DFT results

PBEsol gives SnVAsO6 (P312, #149) (remark: not the ground state) a net moment of 0.20 μB per atom. r2SCAN gives defect chalcopyrite ZnGa2Se4 (I-4, #82) a net moment of 0.00 μB per atom. r2SCAN+rVV10 predicts that CuCoIn2Se5 (P21/c, #14) (remark: the magnetic order is undecided) has a net moment of 0.00 μB per atom. r2SCAN+rVV10 predicts that VTeSe (C2/m, #12) has a net moment of 0.00 μB per atom. r2SCAN predicts that Ti2Nb5Mo (I4/mmm, #139) has a net moment of 0.00 μB per atom. r2SCAN gives YSc3Mg4 (P4/mmm, #123) a net moment of 0.06 μB per atom. r2SCAN predicts that Ba9Nb7F53 (P1, #1) has a net moment of 0.00 μB per atom. r2SCAN+U predicts that goldmanite (Ca3V2Si3O12) (remark: the magnetic order is undecided) has a net moment of 0.20 μB per atom.